Calculated properties

[DFT (r2SCAN)] tetragonal AgCu₃Y₂ (No. 99): σ_abs/V for a small spherical nanoparticle in water at λ = 400–700 nm = 17 μm²/μm³, σ_abs/V for a small spherical nanoparticle in water at λ = 700–1350 nm = 7.4 μm²/μm³
[DFT (r2SCAN)] CuZr6N4 (Cmcm): σ_abs/V for a small spherical nanoparticle in water at λ = 400–700 nm = 22 μm²/μm³, σ_abs/V for a small spherical nanoparticle in water at λ = 700–1350 nm = 5.1 μm²/μm³
[DFT (r2SCAN)] tetragonal AgRhZr₄ (No. 123): σ_abs/V for a small spherical nanoparticle in water at λ = 400–700 nm = 14 μm²/μm³, σ_abs/V for a small spherical nanoparticle in water at λ = 700–1350 nm = 4.5 μm²/μm³
[DFT (r2SCAN)] cubic MgPd₂Pt (No. 225): σ_abs/V for a small spherical nanoparticle in water at λ = 400–700 nm = 16 μm²/μm³, σ_abs/V for a small spherical nanoparticle in water at λ = 700–1350 nm = 6.0 μm²/μm³
[r²SCAN+rVV10] tetragonal La₅OP₄ (No. 79): σ_abs/V for a small spherical nanoparticle in water at λ = 400–700 nm = 10 μm²/μm³, σ_abs/V for a small spherical nanoparticle in water at λ = 700–1350 nm = 5.4 μm²/μm³
[DFT (r2SCAN)] cubic NNi₂W₃ (No. 213): σ_abs/V for a small spherical nanoparticle in water at λ = 400–700 nm = 9.7 μm²/μm³, σ_abs/V for a small spherical nanoparticle in water at λ = 700–1350 nm = 3.3 μm²/μm³
[r²SCAN+rVV10] tetragonal Bi₈La₄Zn₃ (No. 121): σ_abs/V for a small spherical nanoparticle in water at λ = 400–700 nm = 11 μm²/μm³, σ_abs/V for a small spherical nanoparticle in water at λ = 700–1350 nm = 5.6 μm²/μm³
[r²SCAN+rVV10] Y6Ge3TeS2 (C2/m): σ_abs/V for a small spherical nanoparticle in water at λ = 400–700 nm = 16 μm²/μm³, σ_abs/V for a small spherical nanoparticle in water at λ = 700–1350 nm = 6.7 μm²/μm³
[DFT (r2SCAN)] orthorhombic AgLaRh (No. 51): σ_abs/V for a small spherical nanoparticle in water at λ = 400–700 nm = 17 μm²/μm³, σ_abs/V for a small spherical nanoparticle in water at λ = 700–1350 nm = 5.0 μm²/μm³
[DFT (r2SCAN)] cubic Ru₂ScZr (No. 225): σ_abs/V for a small spherical nanoparticle in water at λ = 400–700 nm = 12 μm²/μm³, σ_abs/V for a small spherical nanoparticle in water at λ = 700–1350 nm = 6.6 μm²/μm³
[DFT (r2SCAN)] tetragonal AuIr₃La₂Sb₄ (No. 115): σ_abs/V for a small spherical nanoparticle in water at λ = 400–700 nm = 15 μm²/μm³, σ_abs/V for a small spherical nanoparticle in water at λ = 700–1350 nm = 8.1 μm²/μm³
[DFT (r2SCAN)] trigonal Al₂MgSi₂ (No. 164): σ_abs/V for a small spherical nanoparticle in water at λ = 400–700 nm = 3.2 μm²/μm³, σ_abs/V for a small spherical nanoparticle in water at λ = 700–1350 nm = 0.36 μm²/μm³
[DFT (r2SCAN)] tetragonal Pt₆SbV (No. 123): σ_abs/V for a small spherical nanoparticle in water at λ = 400–700 nm = 8.9 μm²/μm³, σ_abs/V for a small spherical nanoparticle in water at λ = 700–1350 nm = 3.6 μm²/μm³
[DFT (r2SCAN)] hexagonal B₄NaNb (No. 191): σ_abs/V for a small spherical nanoparticle in water at λ = 400–700 nm = 13 μm²/μm³, σ_abs/V for a small spherical nanoparticle in water at λ = 700–1350 nm = 3.8 μm²/μm³
[DFT (r2SCAN)] tetragonal In₅NiRh₄ (No. 123): σ_abs/V for a small spherical nanoparticle in water at λ = 400–700 nm = 20 μm²/μm³, σ_abs/V for a small spherical nanoparticle in water at λ = 700–1350 nm = 7.7 μm²/μm³
[DFT (r2SCAN)] tetragonal BiInPd₂ (No. 123): σ_abs/V for a small spherical nanoparticle in water at λ = 400–700 nm = 16 μm²/μm³, σ_abs/V for a small spherical nanoparticle in water at λ = 700–1350 nm = 5.6 μm²/μm³